1. ZnBiAsSe (space group R3m): PBEsol volume of the unit cell (hexagonal axes, 12 atoms) 344.2 Å³, volume per atom 28.68 Å³